| Compound | Space group | Theory | Unit cell volume (12 atoms) [Å³] |
|---|---|---|---|
| monoclinic YAlN2 | #6 | PET-OMat-S (machine-learned potential) | 145.9 |